Simulation summary

r2SCAN meta-GGA run on Sc₂Rh₅GeB₂ (P4/mbm) finished: energy above the ground-state hull = 0.0 meV/atom, E_coh = 6.07 eV per atom, DOS at the Fermi level = 0.19 per eV per atom, unrenormalized Sommerfeld coefficient γ_0 = 4.4 mJ/(mol K²), mass per unit volume = 8.83 g/cm³
r2SCAN+rVV10 run on La₂AsICl (P3m1) finished: energy above the ground-state hull = 7 meV/atom, E_coh = 4.92 eV per atom, DOS at the Fermi level = 0.35 per eV per atom, unrenormalized Sommerfeld coefficient γ_0 = 4.10 mJ/(mol K²), mass per unit volume = 5.21 g/cm³, spin-orbit-corrected formation energy per atom = -2.055 eV per atom
r2SCAN meta-GGA run on Zr₆TiGa₂ (P-62m) finished: energy above the ground-state hull = 90 meV/atom, E_coh = 5.21 eV per atom, DOS at the Fermi level = 0.78 per eV per atom, unrenormalized Sommerfeld coefficient γ_0 = 16.47 mJ/(mol K²), mass per unit volume = 6.43 g/cm³
r2SCAN meta-GGA run on Cu₉ZnGa₂ (P4/mmm) finished: energy above the ground-state hull = 8 meV/atom, E_coh = 3.60 eV per atom, DOS at the Fermi level = 0.28 per eV per atom, unrenormalized Sommerfeld coefficient γ_0 = 7.8 mJ/(mol K²), mass per unit volume = 8.91 g/cm³
r2SCAN meta-GGA run on CrSbS₂ (P2₁/m) finished: energy above the ground-state hull = 43 meV/atom, E_coh = 3.67 eV per atom, DOS at the Fermi level = 0.13 per eV per atom, unrenormalized Sommerfeld coefficient γ_0 = 1.20 mJ/(mol K²), mass per unit volume = 4.68 g/cm³, spin-orbit-corrected formation energy per atom = -0.678 eV per atom
r2SCAN meta-GGA run on SrMgZn₁₇ (R3m) finished: energy above the ground-state hull = 86 meV/atom, E_coh = 1.60 eV per atom, DOS at the Fermi level = 0.29 per eV per atom, unrenormalized Sommerfeld coefficient γ_0 = 12.9 mJ/(mol K²), mass per unit volume = 6.75 g/cm³
r2SCAN meta-GGA run on LaIn (Pmma) finished: energy above the ground-state hull = 11 meV/atom, E_coh = 3.81 eV per atom, DOS at the Fermi level = 0.36 per eV per atom, unrenormalized Sommerfeld coefficient γ_0 = 1.70 mJ/(mol K²), mass per unit volume = 7.00 g/cm³
r2SCAN meta-GGA run on YbPdPb (P-62m) finished: energy above the ground-state hull = 0.0 meV/atom, E_coh = 3.72 eV per atom, DOS at the Fermi level = 1.00 per eV per atom, unrenormalized Sommerfeld coefficient γ_0 = 7.08 mJ/(mol K²), mass per unit volume = 11.88 g/cm³, spin-orbit-corrected formation energy per atom = -0.753 eV per atom